crystal  space group  case  method  remark  result
NaAlSi  P63/mmc  -  r²SCAN  -  directionally averaged lattice thermal conductivity κ_L at 300 K 4.951 W/(m K); κ_ph(300 K) perpendicular to the c axis 6.742 W/(m K); average lattice thermal conductivity of the isotopically pure crystal at 300 K 4.995 W/(m K)
HfSnSe4  P-3m1  1 + 1 superlattice  rVV10  doubtful: two programs disagree under rVV10  directionally averaged lattice thermal conductivity κ_L at 300 K 4.954 W/(m K); phonon thermal conductivity along the c-axis at 300 K 1.138 W/(m K); average lattice thermal conductivity of the isotopically pure crystal at 300 K 5.022 W/(m K)
GeSiO4  I41md  +1% uniaxial strain along [110]  PET-OMat-S+D3(BJ) (machine-learned potential)  -  directionally averaged lattice thermal conductivity κ_L at 300 K 26.98 W/(m K); κ_ph(300 K) perpendicular to the c axis 22.83 W/(m K); phonon thermal conductivity along the c-axis at 300 K 35.30 W/(m K); average lattice thermal conductivity of the isotopically pure crystal at 300 K 27.81 W/(m K)
RbYS2  P63/mmc  -  PET-OMat-S (machine-learned potential)  -  directionally averaged lattice thermal conductivity κ_L at 300 K 3.506 W/(m K); κ_ph(300 K) perpendicular to the c axis 4.306 W/(m K); phonon thermal conductivity along the c-axis at 300 K 1.906 W/(m K); average lattice thermal conductivity of the isotopically pure crystal at 300 K 3.533 W/(m K)